DFT results

| crystal | symmetry | theory | remark | result |
|---|---|---|---|---|
| niobium arsenide | I4_1md, No. 109 | r2SCAN meta-GGA | - | conventional cell volume (8 atoms) 140.6 Å³ |
| kesterite copper nickel tin sulfide | - | r2SCAN meta-GGA | - | conventional cell volume 305.0 Å³; number of formula units Z 2; volume per atom 19.06 Å³ |
| WSiC2 | P6_3mc, No. 186 | AM05 | - | conventional cell volume (Z = 2) 92.64 Å³ |
| InAl4Cu3Ni2 | Cm, No. 8 | r2SCAN meta-GGA | - | conventional cell volume 279.0 Å³; number of formula units Z 2; volume per atom 13.95 Å³ |
| AlIn4PSb4 | R3m, No. 160 | HSE06 hybrid DFT | - | conventional cell volume (hexagonal axes) 957.8 Å³; number of formula units Z 3 |
| W2TaN | P4/nmm, No. 129 | r2SCAN meta-GGA | - | conventional cell volume 106.4 Å³; number of formula units Z 2 |
| Ir3P2 | P-4m2, No. 115 | PET-OMat-S (machine-learned potential) | - | conventional cell volume 73.35 Å³; number of atoms in the cell 5 |
| BeB2CN4 | Cm, No. 8 | r2SCAN+rVV10 | - | conventional cell volume 141.1 Å³; number of atoms in the cell 16 |
| NiRuZrSi2 | I-4m2, No. 119 | SCAN | - | conventional cell volume (10 atoms) 142.9 Å³; volume per atom 14.29 Å³ |
| Cr2BrCl3 | Pm, No. 6 | r2SCAN+rVV10 | - | conventional cell volume (6 atoms) 139.3 Å³ |
| TaV2N | C2/m | PET-OMat-S (machine-learned potential) | - | conventional cell volume 100.1 Å³; number of atoms in the cell 8 |
| V2Ti3C2N3 | R3m, No. 160 | r2SCAN meta-GGA | - | conventional cell volume (hexagonal axes, 30 atoms) 280.4 Å³; volume per atom 9.347 Å³ |
| Ge5C | P3m1, No. 156 | DFT-LDA | - | conventional cell volume 112.2 Å³; number of formula units Z 1 |
| TaCuO3 | R-3c, No. 167 | r2SCANh | - | conventional cell volume (hexagonal axes, Z = 6) 328.5 Å³ |
| VWNb2O8 | Cmm2, No. 35 | SevenNet-l3i5 (machine-learned potential) | not the ground state; doubtful: it relaxed to a cell whose proportions differ from the given one's by over 8% | conventional cell volume 292.6 Å³; number of formula units Z 2; volume per atom 12.19 Å³ |
| Cs2K2MgIn2As4 | Pccm | r2SCAN meta-GGA | - | conventional cell volume (22 atoms) 744.3 Å³ |
| GeAs | P-3m1 | r2SCAN+D4 | - | conventional cell volume 96.44 Å³; number of atoms in the cell 4 |
| magnesium telluride | F-43m, No. 216 | PET-MAD-S 1.6+D3(BJ) (machine-learned potential) | - | conventional cell volume (8 atoms) 264.6 Å³ |
| IrCo3Ti2 | R-3m, No. 166 | r2SCAN meta-GGA | - | conventional cell volume (hexagonal axes, 18 atoms) 231.2 Å³; volume per atom 12.84 Å³ |
| PtCo | Pmma, No. 51 | r2SCAN+rVV10 | not the ground state | conventional cell volume 53.10 Å³; number of atoms in the cell 4; volume per atom 13.27 Å³ |
| Rh2CsP2 | I4/mmm, No. 139 | r2SCAN+rVV10 | - | conventional cell volume 218.6 Å³; number of formula units Z 2 |
| SnSi4C5 | P3m1, No. 156 | DFT (PBE) | - | conventional cell volume 116.5 Å³; number of atoms in the cell 10 |
| Cu5Co3Ca | Amm2, No. 38 | r2SCAN meta-GGA | - | conventional cell volume 1450 Å³; number of atoms in the cell 108 |
| Ru5Ti3 | P-6m2, No. 187 | r2SCAN meta-GGA | - | conventional cell volume 115.7 Å³; number of atoms in the cell 8 |